DFT results

When Ba3Ga2Al4 in C2/m is calculated with DFT (r2SCAN) (remark: metallic, and in good metals electrons carry most of the heat), the B/G is 1.54, the speed of longitudinal sound waves is 4.13 km/s, the transverse sound velocity is 2.43 km/s, the mean sound speed is 2.70 km/s, the Debye characteristic temperature is 261 K and the minimal lattice thermal conductivity (k_min) is 0.53 W/(m·K).
When orthorhombic Ba₂Bi₂Cd in Cmc2₁, No. 36 is calculated with r²SCAN+rVV10, the B/G is 1.85, the speed of longitudinal sound waves is 2.75 km/s, the transverse sound velocity is 1.54 km/s, the mean sound speed is 1.72 km/s, the Debye characteristic temperature is 150 K and the minimal lattice thermal conductivity (k_min) is 0.28 W/(m·K).
We ran DFT (r2SCAN) on Sc3Mg2Ru in Cmmm (remark: metallic, and in good metals electrons carry most of the heat) and found that its B/G is 1.76, its speed of longitudinal sound waves is 5.56 km/s, its transverse sound velocity is 3.16 km/s, its mean sound speed is 3.52 km/s, its Debye characteristic temperature is 380 K and its minimal lattice thermal conductivity (k_min) is 0.87 W/(m·K).
We ran DFT (r2SCAN) on monoclinic Al₂Au₄Cu₃ in C2/m, No. 12 (remark: metallic, and in good metals electrons carry most of the heat) and found that its B/G is 5.14, its speed of longitudinal sound waves is 3.87 km/s, its transverse sound velocity is 1.52 km/s, its mean sound speed is 1.72 km/s, its Debye characteristic temperature is 209 K and its minimal lattice thermal conductivity (k_min) is 0.64 W/(m·K).
We ran r²SCAN+rVV10 on tetragonal cadmium tin arsenide in P4̄m2, No. 115 and found that its B/G is 2.32, its speed of longitudinal sound waves is 4.01 km/s, its transverse sound velocity is 2.10 km/s, its mean sound speed is 2.35 km/s, its Debye characteristic temperature is 230 K and its minimal lattice thermal conductivity (k_min) is 0.50 W/(m·K). Measurements on CdSnAs2 (I-42d) find a transverse speed of sound of 2.06 km/s and a Debye temperature of 234.4 K (T to 0 K).
We ran DFT (r2SCAN) on tetragonal Ga₅PdY in P4/mmm, No. 123 (remark: metallic, and in good metals electrons carry most of the heat) and found that its B/G is 2.08, its speed of longitudinal sound waves is 4.49 km/s, its transverse sound velocity is 2.43 km/s, its mean sound speed is 2.71 km/s, its Debye characteristic temperature is 306 K and its minimal lattice thermal conductivity (k_min) is 0.75 W/(m·K).
When orthorhombic Al₂CaGa in Pnma, No. 62 is calculated with DFT (r2SCAN) (remark: metallic, and in good metals electrons carry most of the heat), the B/G is 1.49, the speed of longitudinal sound waves is 5.90 km/s, the transverse sound velocity is 3.51 km/s, the mean sound speed is 3.89 km/s, the Debye characteristic temperature is 414 K and the minimal lattice thermal conductivity (k_min) is 0.92 W/(m·K).
When CuZn2SeO6 in C2/c is calculated with DFT (r2SCAN), the B/G is 2.98, the speed of longitudinal sound waves is 6.30 km/s, the transverse sound velocity is 3.03 km/s, the mean sound speed is 3.41 km/s, the Debye characteristic temperature is 462 K and the minimal lattice thermal conductivity (k_min) is 1.4 W/(m·K).
We ran DFT (r2SCAN) on orthorhombic FeMgSn₂ in Cmcm, No. 63 (remark: metallic, and in good metals electrons carry most of the heat) and found that its B/G is 2.06, its speed of longitudinal sound waves is 3.98 km/s, its transverse sound velocity is 2.16 km/s, its mean sound speed is 2.41 km/s, its Debye characteristic temperature is 264 K and its minimal lattice thermal conductivity (k_min) is 0.63 W/(m·K).
When cubic B₆Ni₂₁Sb₂ in Fm3̄m, No. 225 is calculated with DFT (r2SCAN) (remark: metallic, and in good metals electrons carry most of the heat), the B/G is 2.95, the speed of longitudinal sound waves is 6.18 km/s, the transverse sound velocity is 2.99 km/s, the mean sound speed is 3.36 km/s, the Debye characteristic temperature is 464 K and the minimal lattice thermal conductivity (k_min) is 1.5 W/(m·K).
We ran DFT (r2SCAN) on orthorhombic thallium thiocyanate in Pbcm, No. 57 and found that its B/G is 2.40, its speed of longitudinal sound waves is 2.56 km/s, its transverse sound velocity is 1.33 km/s, its mean sound speed is 1.49 km/s, its Debye characteristic temperature is 158 K and its minimal lattice thermal conductivity (k_min) is 0.37 W/(m·K).
When orthorhombic AgCrMnS₄ in Imma, No. 74 is calculated with DFT (r2SCAN) (remark: metallic, and in good metals electrons carry most of the heat), the B/G is 3.11, the speed of longitudinal sound waves is 5.23 km/s, the transverse sound velocity is 2.48 km/s, the mean sound speed is 2.79 km/s, the Debye characteristic temperature is 314 K and the minimal lattice thermal conductivity (k_min) is 0.81 W/(m·K).
When orthorhombic CaCo₂La in Amm2, No. 38 is calculated with DFT (r2SCAN) (remark: metallic, and in good metals electrons carry most of the heat), the B/G is 1.87, the speed of longitudinal sound waves is 3.50 km/s, the transverse sound velocity is 1.96 km/s, the mean sound speed is 2.18 km/s, the Debye characteristic temperature is 226 K and the minimal lattice thermal conductivity (k_min) is 0.50 W/(m·K).
When rhombohedral Ga₈MgPt₆ in R3̄, No. 148 is calculated with DFT (r2SCAN) (remark: metallic, and in good metals electrons carry most of the heat), the B/G is 2.90, the speed of longitudinal sound waves is 4.30 km/s, the transverse sound velocity is 2.09 km/s, the mean sound speed is 2.35 km/s, the Debye characteristic temperature is 275 K and the minimal lattice thermal conductivity (k_min) is 0.73 W/(m·K).
When orthorhombic AlBa₃BrS₄ in Pnma, No. 62 is calculated with r²SCAN+rVV10, the B/G is 1.95, the speed of longitudinal sound waves is 4.23 km/s, the transverse sound velocity is 2.33 km/s, the mean sound speed is 2.60 km/s, the Debye characteristic temperature is 255 K and the minimal lattice thermal conductivity (k_min) is 0.54 W/(m·K).
When Sc2CuAl8 in P4/mmm is calculated with DFT (r2SCAN) (remark: metallic, and in good metals electrons carry most of the heat), the B/G is 1.56, the speed of longitudinal sound waves is 7.26 km/s, the transverse sound velocity is 4.27 km/s, the mean sound speed is 4.73 km/s, the Debye characteristic temperature is 551 K and the minimal lattice thermal conductivity (k_min) is 1.3 W/(m·K).